Calculated properties

monoclinic potassium cadmium iodide K2CdI4 in #11 was studied in r2SCAN+rVV10, where its conventional cell volume equals 585.3 Å³ and its number of atoms in the cell equals 14.
Within r2SCAN+rVV10, Am4OBr6 in P63mc is found to have a unit-cell volume (Z = 2) of 606.8 Å³.